Simulation summary

compound; symmetry; theory; G-modulus [GPa]; elastic modulus [GPa]
SiS₂ (silicon(IV) sulfide); Pna2₁; r²SCAN+rVV10; 25; 61